Simulation summary

Within r²SCAN, Ag4In2La [No. 139] is found to have a volume-normalized absorption cross section of a small nanosphere in water (400–700 nm) of 16 μm²/μm³ and a volume-normalized absorption cross section of a small nanosphere in water (700–1350 nm) of 4.8 μm²/μm³.

MoTa4 [No. 87] was studied in r²SCAN, where its volume-normalized absorption cross section of a small nanosphere in water (400–700 nm) equals 13 μm²/μm³ and its volume-normalized absorption cross section of a small nanosphere in water (700–1350 nm) equals 5.1 μm²/μm³.

Rh4Zn2AlSn [P4/mmm] was studied in r²SCAN, where its volume-normalized absorption cross section of a small nanosphere in water (400–700 nm) equals 16 μm²/μm³ and its volume-normalized absorption cross section of a small nanosphere in water (700–1350 nm) equals 6.1 μm²/μm³.

Within r²SCAN, As3Ba2Pt4Zn [No. 115] is found to have a volume-normalized absorption cross section of a small nanosphere in water (400–700 nm) of 20 μm²/μm³ and a volume-normalized absorption cross section of a small nanosphere in water (700–1350 nm) of 7.9 μm²/μm³.

Sc6MgPt5 [Immm] was studied in r²SCAN, where its volume-normalized absorption cross section of a small nanosphere in water (400–700 nm) equals 27 μm²/μm³ and its volume-normalized absorption cross section of a small nanosphere in water (700–1350 nm) equals 5.9 μm²/μm³.

IrOSc3 [No. 167] was studied in r²SCAN, where its volume-normalized absorption cross section of a small nanosphere in water (400–700 nm) equals 15 μm²/μm³ and its volume-normalized absorption cross section of a small nanosphere in water (700–1350 nm) equals 9.1 μm²/μm³.

Cu2InTi [No. 194] was studied in r²SCAN, where its volume-normalized absorption cross section of a small nanosphere in water (400–700 nm) equals 13 μm²/μm³ and its volume-normalized absorption cross section of a small nanosphere in water (700–1350 nm) equals 4.7 μm²/μm³.

B2Ir3Zn [No. 51] was studied in r²SCAN, where its volume-normalized absorption cross section of a small nanosphere in water (400–700 nm) equals 13 μm²/μm³ and its volume-normalized absorption cross section of a small nanosphere in water (700–1350 nm) equals 6.9 μm²/μm³.

As2GaTi5 [No. 140] was studied in r²SCAN, where its volume-normalized absorption cross section of a small nanosphere in water (400–700 nm) equals 16 μm²/μm³ and its volume-normalized absorption cross section of a small nanosphere in water (700–1350 nm) equals 5.5 μm²/μm³.

Sn5Bi [P6/mmm] was studied in r²SCAN, where its volume-normalized absorption cross section of a small nanosphere in water (400–700 nm) equals 4.9 μm²/μm³ and its volume-normalized absorption cross section of a small nanosphere in water (700–1350 nm) equals 1.4 μm²/μm³.

Ag2CuMg8 [No. 12] was studied in r²SCAN, where its volume-normalized absorption cross section of a small nanosphere in water (400–700 nm) equals 9.2 μm²/μm³ and its volume-normalized absorption cross section of a small nanosphere in water (700–1350 nm) equals 2.9 μm²/μm³.

Cu5Te2Se2 [C2/m] was studied in r²SCAN, where its volume-normalized absorption cross section of a small nanosphere in water (400–700 nm) equals 23 μm²/μm³ and its volume-normalized absorption cross section of a small nanosphere in water (700–1350 nm) equals 14 μm²/μm³.

Within r²SCAN, GaS2V [No. 187] is found to have a volume-normalized absorption cross section of a small nanosphere in water (400–700 nm) of 19 μm²/μm³ and a volume-normalized absorption cross section of a small nanosphere in water (700–1350 nm) of 5.6 μm²/μm³.

Within r²SCAN, CaIn4Y [No. 47] is found to have a volume-normalized absorption cross section of a small nanosphere in water (400–700 nm) of 14 μm²/μm³ and a volume-normalized absorption cross section of a small nanosphere in water (700–1350 nm) of 5.4 μm²/μm³.

Within r²SCAN, CuPd6SiSr2 [No. 12] is found to have a volume-normalized absorption cross section of a small nanosphere in water (400–700 nm) of 18 μm²/μm³ and a volume-normalized absorption cross section of a small nanosphere in water (700–1350 nm) of 6.1 μm²/μm³.

B4Ta2V [No. 71] was studied in r²SCAN, where its volume-normalized absorption cross section of a small nanosphere in water (400–700 nm) equals 13 μm²/μm³ and its volume-normalized absorption cross section of a small nanosphere in water (700–1350 nm) equals 5.7 μm²/μm³.

ordered Ta0.25Nb0.75Mo2 [No. 71] was studied in r²SCAN, where its volume-normalized absorption cross section of a small nanosphere in water (400–700 nm) equals 9.8 μm²/μm³ and its volume-normalized absorption cross section of a small nanosphere in water (700–1350 nm) equals 3.8 μm²/μm³.

FePt2Sc [No. 123] was studied in r²SCAN, where its volume-normalized absorption cross section of a small nanosphere in water (400–700 nm) equals 11 μm²/μm³ and its volume-normalized absorption cross section of a small nanosphere in water (700–1350 nm) equals 5.6 μm²/μm³.

Au2CuSr2 [No. 71] was studied in r²SCAN, where its volume-normalized absorption cross section of a small nanosphere in water (400–700 nm) equals 32 μm²/μm³ and its volume-normalized absorption cross section of a small nanosphere in water (700–1350 nm) equals 7.7 μm²/μm³.

B4Co4TaY [No. 123] was studied in r²SCAN, where its volume-normalized absorption cross section of a small nanosphere in water (400–700 nm) equals 16 μm²/μm³ and its volume-normalized absorption cross section of a small nanosphere in water (700–1350 nm) equals 5.2 μm²/μm³.

Ir12P7Sc2 [No. 174] was studied in r²SCAN, where its volume-normalized absorption cross section of a small nanosphere in water (400–700 nm) equals 9.6 μm²/μm³ and its volume-normalized absorption cross section of a small nanosphere in water (700–1350 nm) equals 5.2 μm²/μm³.

GaMg2RhSr [No. 123] was studied in r²SCAN, where its volume-normalized absorption cross section of a small nanosphere in water (400–700 nm) equals 14 μm²/μm³ and its volume-normalized absorption cross section of a small nanosphere in water (700–1350 nm) equals 8.8 μm²/μm³.

Within r²SCAN, Ga12La4Pd [No. 229] is found to have a volume-normalized absorption cross section of a small nanosphere in water (400–700 nm) of 13 μm²/μm³ and a volume-normalized absorption cross section of a small nanosphere in water (700–1350 nm) of 3.5 μm²/μm³.

La2Ni3P4Pd [No. 115] was studied in r²SCAN, where its volume-normalized absorption cross section of a small nanosphere in water (400–700 nm) equals 16 μm²/μm³ and its volume-normalized absorption cross section of a small nanosphere in water (700–1350 nm) equals 7.1 μm²/μm³.

Within r²SCAN, AgS4Y5 [No. 12] is found to have a volume-normalized absorption cross section of a small nanosphere in water (400–700 nm) of 40 μm²/μm³ and a volume-normalized absorption cross section of a small nanosphere in water (700–1350 nm) of 6.8 μm²/μm³.

Within r²SCAN, HfRh2 [No. 65] is found to have a volume-normalized absorption cross section of a small nanosphere in water (400–700 nm) of 11 μm²/μm³ and a volume-normalized absorption cross section of a small nanosphere in water (700–1350 nm) of 5.0 μm²/μm³.

Cu2Si2Y [No. 139] was studied in r²SCAN, where its volume-normalized absorption cross section of a small nanosphere in water (400–700 nm) equals 15 μm²/μm³ and its volume-normalized absorption cross section of a small nanosphere in water (700–1350 nm) equals 6.4 μm²/μm³.

AlNdNi [No. 189] was studied in r²SCAN, where its volume-normalized absorption cross section of a small nanosphere in water (400–700 nm) equals 14 μm²/μm³ and its volume-normalized absorption cross section of a small nanosphere in water (700–1350 nm) equals 5.5 μm²/μm³.

Within r²SCAN, LaMg2P2 [P-3m1] is found to have a volume-normalized absorption cross section of a small nanosphere in water (400–700 nm) of 7.0 μm²/μm³ and a volume-normalized absorption cross section of a small nanosphere in water (700–1350 nm) of 16 μm²/μm³.

In12La3Sc [No. 123] was studied in r²SCAN, where its volume-normalized absorption cross section of a small nanosphere in water (400–700 nm) equals 17 μm²/μm³ and its volume-normalized absorption cross section of a small nanosphere in water (700–1350 nm) equals 3.3 μm²/μm³.

BNi2Rh4Sn2 [No. 139] was studied in r²SCAN, where its volume-normalized absorption cross section of a small nanosphere in water (400–700 nm) equals 17 μm²/μm³ and its volume-normalized absorption cross section of a small nanosphere in water (700–1350 nm) equals 3.3 μm²/μm³.

Sc3ZrGe2C2 [P3m1] was studied in r²SCAN, where its volume-normalized absorption cross section of a small nanosphere in water (400–700 nm) equals 17 μm²/μm³ and its volume-normalized absorption cross section of a small nanosphere in water (700–1350 nm) equals 4.6 μm²/μm³.